First-principles data

ZnCo4Sc (space group F-43m) by PBEsol → unit cell volume (24 atoms) 295.7 Å³
SnAu2Cs2S4 (space group Fddd) by PBE → unit cell volume (72 atoms) 2398 Å³
Sb6SSe3Te5 (space group Cm) by r²SCAN+D3(BJ) → unit cell volume 903.4 Å³, number of formula units Z 2
Sc3N2S (space group P-3m1) by r2SCAN → unit cell volume (Z = 1) 79.74 Å³, volume per atom 13.29 Å³
Sr4PbSeI2 (space group P2/m) by PBEsol → unit cell volume (Z = 1) 293.4 Å³
Cd2PbS3 (space group P-3m1) by r2SCAN → unit cell volume 133.4 Å³, number of atoms in the cell 6
ScHO2 (space group Cmc2_1) by vdW-DF-cx → unit cell volume (Z = 4) 164.4 Å³
CsSb2F7 (space group Fmm2) by r2SCAN → unit cell volume 794.0 Å³, number of formula units Z 4